## AuSc3Si2Zn3 (P-62m, No. 189)
r2SCAN+SOC results
unit cell volume (Z = 1): 152.2 Å³

## Ba2FInO3 (P4/nmm, No. 129)
SevenNet-l3i5 (machine-learned potential) results
cell volume V (14 atoms): 253.1 Å³

## As2CaZn2 (P-3m1, No. 164)
revPBE+D3(BJ) results
conventional cell volume (5 atoms): 101.2 Å³
volume per atom: 20.23 Å³

## C2La5SiSnY (Immm, No. 71)
vdW-DF3-opt1 results
unit cell volume: 523.6 Å³
number of formula units Z: 2

## B2OsPtYb (C2/c, No. 15)
r2SCAN results
cell volume (Z = 4): 295.6 Å³

## Au3In2Pd3 (R-3m, No. 166)
PBE results
volume of the conventional unit cell (hexagonal axes): 427.0 Å³
number of atoms in the cell: 24
volume per atom: 17.79 Å³

## AlIn3Sb4 (P2/m, No. 10)
PET-MAD-S 1.6 (machine-learned potential) results
unit-cell volume: 215.4 Å³
number of formula units Z: 1

## BaBr6PuRb (P-31c, No. 163)
r2SCAN+U results
volume of the conventional unit cell: 782.8 Å³
number of atoms in the cell: 18
volume per atom: 43.49 Å³

## InGaAlSb3 (P3m1)
PBE results
unit cell volume (Z = 1): 193.3 Å³
volume per atom: 32.21 Å³

## Cd4ZnSe3STe (C2)
r2SCAN results
volume of the unit cell: 559.7 Å³
number of atoms in the cell: 20

## GaIn8Pt3 (Pm-3m, No. 221)
r2SCAN results
unit cell volume: 268.0 Å³
number of atoms in the cell: 12

## calcite calcium carbonate (R-3c, No. 167)
PBE results
unit cell volume (hexagonal axes): 381.3 Å³
number of formula units Z: 6

## RbCdCl2Br (P4/mmm)
CAM-B3LYP results
volume of the unit cell (Z = 1): 152.8 Å³
volume per atom: 30.55 Å³

## CoLaSi (P4/nmm, No. 129)
r2SCAN results
cell volume V (6 atoms): 121.4 Å³

## Mn5Pd (Amm2, No. 38)
PBEsol results
unit cell volume (12 atoms): 132.3 Å³

## body-centered cubic elemental silver
SCC-DFTB (tight binding) results
conventional cell volume: 38.55 Å³
number of atoms in the cell: 2

## L12 InMg3
r2SCAN results
volume of the unit cell: 88.44 Å³
number of formula units Z: 1

## Al2As3Ga4P3 (P-4m2, No. 115)
PBEsol results
conventional cell volume: 257.2 Å³
number of formula units Z: 1

## LaSBr (lanthanum sulfide bromide) (P2_1/c, No. 14)
r2SCAN results
cell volume V (Z = 4): 360.8 Å³

## Au2S2Sr (I4_1/amd, No. 141)
r2SCAN results
unit-cell volume: 488.6 Å³
number of formula units Z: 4

## Hf4Mn3Mo5 (P-6m2, No. 187)
r2SCAN results
cell volume V (Z = 1): 207.0 Å³

## Ta2Nb2Mn (I4/mmm)
r2SCAN results
unit cell volume (Z = 2): 164.3 Å³
volume per atom: 16.43 Å³

## Ti2TaW3 (P3m1)
r2SCAN results
conventional cell volume: 98.38 Å³
number of atoms in the cell: 6

## BrLaO2Sr (I4mm, No. 107)
revTPSS results
conventional cell volume (Z = 2): 227.6 Å³
volume per atom: 22.76 Å³

## Ca3MoO6 (P2_1/c, No. 14)
r2SCAN+rVV10 results
unit cell volume: 252.6 Å³
number of atoms in the cell: 20
volume per atom: 12.63 Å³

## C3Si5 (Amm2)
PBEsol results
unit-cell volume: 198.7 Å³
number of formula units Z: 2

## C3Ta2V (P-3m1, No. 164)
r2SCAN results
volume of the conventional unit cell: 125.6 Å³
number of formula units Z: 2

## F8OsV (P2/c, No. 13)
r2SCAN+U results
conventional cell volume: 259.8 Å³
number of formula units Z: 2

## Cu2Sb (dicopper antimonide) (P6_3/mmc, No. 194)
PBEsol results
unit cell volume (Z = 2): 97.87 Å³
volume per atom: 16.31 Å³

## HfO6Pb2Ti (P4/mmm, No. 123)
r2SCAN results
remark: doubtful
unit-cell volume: 131.4 Å³
number of atoms in the cell: 10
volume per atom: 13.14 Å³

## Au5Rb4 (Pmmm, No. 47)
r2SCAN results
unit-cell volume: 292.3 Å³
number of formula units Z: 1

## Cs2F5Tl (P4/mmm, No. 123)
HSE06 results
unit cell volume: 203.1 Å³
number of formula units Z: 1
volume per atom: 25.39 Å³